Within DFT-r2SCAN, Ni₁₂Ca₂Ge₇ (space group P-6) is found to have a unit cell volume of 284.3 Å³ and a number of formula units Z of 1.
C₁₄H₈S₂ (space group P2₁/c) was studied in HSE06+D3(BJ), where its unit cell volume equals 519.8 Å³ and its number of atoms in the cell equals 48.
Within r²SCAN+D4, Al₂Ce (space group Fd-3m) is found to have a unit cell volume (24 atoms) of 503.8 Å³.
Y2C3 (space group I-43d) was studied in DFT-PBE, where its unit cell volume equals 560.4 Å³, its number of atoms in the cell equals 40 and its volume per atom equals 14.01 Å³.
tetragonal Na₃PS₄ (space group P-42₁c) was studied in OFR2, where its unit cell volume (Z = 2) equals 330.2 Å³.
CuAl2-type CuIn₂ was studied in DFT-HSE06, where its unit cell volume (12 atoms) equals 239.2 Å³.
Zn₅CdTe₆ (space group P3m1) was studied in Stillinger-Weber (force field), where its unit cell volume (12 atoms) equals 351.1 Å³.
Within r²SCAN+D3(BJ), C12H12S4 (space group P21/c) is found to have a unit cell volume of 1122 Å³ and a number of formula units Z of 4.
PbO (space group P4/nmm) was studied in HSEsol, where its unit cell volume (Z = 2) equals 80.84 Å³ and its volume per atom equals 20.21 Å³.
Within DFT-r2SCAN, Pt₄TiK₃ (space group I-43m) is found to have a unit cell volume (16 atoms) of 414.2 Å³.
FeCoBa₂O₆ (space group P-3m1) was studied in r²SCAN+U, where its unit cell volume equals 133.1 Å³, its number of formula units Z equals 1 and its volume per atom equals 13.31 Å³.
Ga₂AuLiTe₄ (space group P-4m2) was studied in r²SCAN+rVV10, where its unit cell volume equals 235.7 Å³ and its number of atoms in the cell equals 8.